Computed values

crystal; symmetry; theory; result
HfSSe; P3m1; HSE06+D3(BJ); "unit cell volume 199.5 Å³; number of atoms in the cell 9"
Na4AuBr3; Cmmm; r2SCAN; unit cell volume (Z = 2) 419.7 Å³
La2Ag3Zn; Cm; HSE06; cell volume V (Z = 2) 291.7 Å³
La3CuS5; Pnma; r2SCAN; "unit-cell volume (36 atoms) 830.5 Å³; volume per atom 23.07 Å³"
ilmenite-type LiNbO3; R-3; r2SCANh; "cell volume (hexagonal axes) 331.8 Å³; number of atoms in the cell 30"
CdCr2VO6; R3; PBEsol; "unit cell volume (hexagonal axes) 307.3 Å³; number of atoms in the cell 30; volume per atom 10.24 Å³"
MnAu5Al; P4/mmm; SevenNet-l3i5 (machine-learned potential); volume of the unit cell (7 atoms) 127.4 Å³
Ba2SnBi2; C2/m; GAM; volume of the unit cell (Z = 4) 873.7 Å³
normal spinel lithium tetrachlorozincate; -; PBE; "volume of the conventional unit cell 1133 Å³; number of formula units Z 8"
Sm5Ag8In3; Pm-3m; r2SCAN; "unit cell volume 362.9 Å³; number of atoms in the cell 16; volume per atom 22.68 Å³"
PdMoS4; Imma; PET-OMat-S (machine-learned potential); "unit cell volume 482.4 Å³; number of formula units Z 4"
Li3Ta4O12; P1; r2SCAN; unit-cell volume (Z = 1) 213.8 Å³
SnGeSi2O8; P1; SevenNet-l3i5 (machine-learned potential); "conventional cell volume 197.9 Å³; number of formula units Z 1; volume per atom 16.49 Å³"
GeSi2O2; P2221; r2SCAN; "cell volume (60 atoms) 997.2 Å³; volume per atom 16.62 Å³"
LaBiO4; C2/c; r2SCAN; unit cell volume (24 atoms) 356.7 Å³
Ge2S3; R-3; rVV10; "unit-cell volume (hexagonal axes) 652.6 Å³; number of formula units Z 6"
Hf2RePt; Fm-3m; r2SCAN; "conventional cell volume (16 atoms) 283.0 Å³; volume per atom 17.69 Å³"
BaYAgTe3; Cmcm; r2SCAN+rVV10; "unit cell volume 769.2 Å³; number of atoms in the cell 24"
Mg2Be4P3N; Cm; PET-OMAD-S (machine-learned potential); "volume of the unit cell 252.6 Å³; number of atoms in the cell 20"
Cu5Au5Sn2; P2; r2SCAN; "conventional cell volume 190.2 Å³; number of formula units Z 1"
Bi4Fe8O19; P2/m; r2SCAN+U; "cell volume V 397.4 Å³; number of atoms in the cell 31"
KZn2Ga2; P4/nmm; PBE; unit-cell volume (Z = 2) 221.8 Å³
Rh2PtAl4; C2/m; r2SCAN+rVV10; "volume of the unit cell 205.6 Å³; number of formula units Z 2"
TlPb; P63/mmc; r2SCAN; "unit cell volume (Z = 2) 122.4 Å³; volume per atom 30.60 Å³"